Within r2SCAN+U, Sr7Cu8TiO16 (space group I4/mmm) (remark: the magnetic order is undecided) is found to have a total spin moment per formula unit of 1.00 μB.
Within PBE, BeSiP2 (space group P-4m2) is found to have a total spin moment per formula unit of 0.00 μB.
Within r2SCAN, Cs₃RbRhO₄ (space group Cm) (remark: another spin order may be lower) is found to have a total spin moment per formula unit of 3.00 μB.
Hf3O5 (space group P21) was studied in r2SCAN, where its total spin moment per formula unit equals 0.00 μB.
PtAl (space group Cmcm) was studied in PBE, where its total spin moment per formula unit equals 0.00 μB.
Within OFR2, Co₃Tl₂O₈ (space group C2/m) (remark: another spin order may be lower) is found to have a total spin moment per formula unit of 0.96 μB.
TaMnNi6 (space group P4/mmm) was studied in r2SCAN, where its total spin moment per formula unit equals 4.92 μB.
Within r2SCAN+rVV10, SnBr₂F₂ (space group I4/mmm) is found to have a total spin moment per formula unit of 0.00 μB.
Within r2SCAN, CaNiAl₄Si₂ (space group P3̄m1) is found to have a total spin moment per formula unit of 0.00 μB.
BaNi₃In₅ (space group P6/mmm) was studied in r2SCAN, where its total spin moment per formula unit equals 0.37 μB.
NdAu₂Sn₂ (space group I4/mmm) was studied in PBEsol (remark: another spin order may be lower), where its total spin moment per formula unit equals 3.55 μB.
Within r2SCAN+rVV10, Li₂ZnSiTe₄ (space group I4̄2m) is found to have a total spin moment per formula unit of 0.00 μB.
Within HSE06, wadeite (K₂ZrSi₃O₉) is found to have a total spin moment per formula unit of 0.00 μB.
Within r2SCAN+rVV10, SrMg₃In₂ (space group P6/mmm) is found to have a total spin moment per formula unit of 0.00 μB.
Within r2SCAN, Sc₂Hf₃B₂C₄ (space group P6₃/mmc) is found to have a total spin moment per formula unit of 0.00 μB.
KMoPO₅Cl (space group P4/nmm) was studied in HSE06 (remark: other calculations of this phase find no net moment), where its total spin moment per formula unit equals 1.00 μB.
Within r2SCAN+rVV10, Li₂SnS₃ (space group Cc) is found to have a total spin moment per formula unit of 0.00 μB.
CrF2 (space group P21/c) was studied in r2SCAN, where its total spin moment per formula unit equals 4.00 μB.
Within r2SCAN, LiCdVO4 (space group Pc) is found to have a total spin moment per formula unit of 0.00 μB.
Ag₄Cd₈In₄TeSe₁₅ (space group Pm) was studied in HSEsol, where its total spin moment per formula unit equals 0.00 μB.
Tl₂Ge₂Se₅ (space group C2/c) was studied in HSEsol, where its total spin moment per formula unit equals 0.00 μB.
Cs2TlVF6 (space group R-3m) was studied in PBE+U, where its total spin moment per formula unit equals 2.0 μB.
NiIr₃ (space group I4/mmm) was studied in r2SCAN, where its total spin moment per formula unit equals 1.26 μB.
NaCd₂GaTe₄ (space group I4̄m2) was studied in HSEsol, where its total spin moment per formula unit equals 0.00 μB.
SrCa₆Zn₈Os(CO₃)₁₆ (space group R3̄) was studied in r2SCAN, where its total spin moment per formula unit equals 0.00 μB.
(SF₃)(BF₄) (space group Cmc2₁) was studied in r2SCAN+rVV10, where its total spin moment per formula unit equals 0.00 μB.
Within PBE, beta-ErH2 (space group Fm-3m) (remark: 4f moments left out) is found to have a total spin moment per formula unit of 0.00 μB.
MnRu₂Sn (space group Fm3̄m) was studied in r2SCAN+rVV10 (remark: not the ground state), where its total spin moment per formula unit equals 3.18 μB.
Within r2SCAN, HfTaN2 (space group P4/mmm) is found to have a total spin moment per formula unit of 0.00 μB.
Y₈Pt₈O₂₇ (space group P4̄m2) was studied in r2SCAN, where its total spin moment per formula unit equals 0.90 μB.
Within r2SCAN, MnCu₂Au₂ (space group C2/m) is found to have a total spin moment per formula unit of 4.24 μB.
MnCoNi₂ (space group Pmmm) was studied in LDA (remark: not the ground state; doubtful), where its total spin moment per formula unit equals 4.04 μB.